DFT results

## Fe₄NbTi₅ (R3̄m)
revTPSS results
magnetic moment: 0.00 μB per formula unit

## FeKO₂ (P6₃22)
r2SCAN+U results
magnetic moment: 0.00 μB per formula unit

## TiAl₂N₂ (P6̄m2)
r2SCAN results
magnetic moment: 0.00 μB per formula unit

## Fe₂ThSiC (Cmcm)
r2SCAN results
magnetic moment: 0.00 μB per formula unit

## Zr4N5 (I4)
r2SCAN results
magnetic moment: 0.00 μB per formula unit

## Ni₄YLa (F4̄3m)
r2SCAN results
magnetic moment: 0.00 μB per formula unit

## Pt₃Ir₃Zr₂ (Pmmm)
PBEsol results
magnetic moment: 0.00 μB per formula unit

## Ag₃AuIn₂S₆O₂₄ (C2/m)
r2SCANh results
magnetic moment: 0.00 μB per formula unit

## CoSeI (Pmmn)
r2SCAN+rVV10 results
remark: the magnetic order is undecided
magnetic moment: 0.1 μB per formula unit

## VFe8 (I4/mmm)
PBEsol results
remark: doubtful
magnetic moment: 15.79 μB per formula unit

## GaFe₃La₂Ba₄O₁₂F₂ (P4mm)
r2SCAN+U results
magnetic moment: 0.00 μB per formula unit

## La₂SbN (Cmce)
r2SCAN+rVV10 results
magnetic moment: 0.00 μB per formula unit

## NdSrON (P4/mmm)
r2SCAN results
remark: 4f moments left out
magnetic moment: 0.00 μB per formula unit

## VCo5Al2 (R-3m)
HISS results
remark: doubtful: the run may have ended in a false, metastable or unconverged electronic or spin state; another spin order may be lower
magnetic moment: 3.02 μB per formula unit

## AlGa₂BaLiN₄ (P4₂/m)
r2SCAN+rVV10 results
magnetic moment: 0.00 μB per formula unit

## NiRh₂Sb (I4/mmm)
PBEsol results
magnetic moment: 0.33 μB per formula unit